First-principles data

Crystal & Space group & Case & Theory & Remark & Formation energy [eV/atom] & experimental value \\
\hline
ScZr5N4 & C2/m & - & DFT (r2SCAN) & - & -1.6 & - \\
orthorhombic scandium rhodium silicide ScRhSi & No. 62 & ISPIN = 1 & DFT (r2SCAN) & - & -1.2 & - \\
ThCr2Si2-type BaPd2As2 & - & - & DFT (PBEsol) & - & -0.8 & - \\
tetragonal Pb4HgSe2Te3 & No. 107 & - & DFT (r2SCAN) & - & -0.4 & - \\
Zr4TlC3 & P63/mmc & - & DFT (PBEsol) & - & -0.8 & - \\
CuZn(SeO3)2 & P21/c & - & DFT (r2SCAN) & - & -1.0 & - \\
trigonal Cd2SeTe & No. 156 & - & DFT (LDA) & - & -0.4 & - \\
CrRuIr2 & P4/mmm & - & DFT (PBEsol) & - & -0.1 & - \\
orthorhombic bismuth rhodium sulfide BiRh3S6 & No. 19 & - & r2SCAN+rVV10 & - & -0.6 & - \\
Fe2NiGa inverse Heusler alloy & - & - & DFT (LDA) & - & -0.2 & - \\
tetragonal CsKCd2Cl4Br2 & No. 139 & - & rev-vdW-DF2 & - & -1.6 & - \\
tetragonal MgTiGa6 intermetallic & No. 123 & - & MACE-MPA-0 (machine-learned potential) & - & -0.2 & - \\
rhombohedral potassium yttrium niobium bromide KYNb6Br18 & No. 146 & - & r2SCAN+rVV10 & - & -1.3 & - \\
orthorhombic bismuth neptunium oxide Bi2NpO6 & No. 58 & - & DFT (r2SCAN) & - & -2.0 & - \\
Na5UO5 & C2/m & - & r2SCAN+U & - & -2.4 & - \\
hexagonal SrZn5 intermetallic & No. 191 & - & DFT (r2SCAN) & - & -0.2 & - \\
NiIrBe3 & I4mm & - & DFT (r2SCAN) & - & -0.5 & - \\
Rb2Pt3Se4 & Fmmm & - & vdW-DF3-opt2 & - & -0.7 & - \\
tetragonal LaSbTe & No. 129 & - & r2SCAN+rVV10 & - & -1.5 & - \\
tetragonal InAsO4 & No. 88 & - & DFT (r2SCAN) & - & -1.6 & InAsO4 (phase not stated): formation enthalpy -233.8 kcal/mol (298 K) \\
pyrite-type MnS2 & - & - & MACE-MPA-0 (a learned potential that was trained on PBE), at its own relaxed structure and not DFT's & - & -0.3 & formation enthalpy -53.5 kcal/mol (298 K) \\
hexagonal potassium lithium cadmium hydride KLiCdH4 & No. 173 & - & DFT (r2SCAN) & - & -0.2 & - \\
trigonal barium platinum boride BaPt6B4 & No. 164 & - & DFT (r2SCAN) & - & -0.5 & - \\
monoclinic Sn3Se2Te & No. 10 & - & BEEF-vdW & doubtful: it includes the strain energy of another functional's geometry & -0.4 & - \\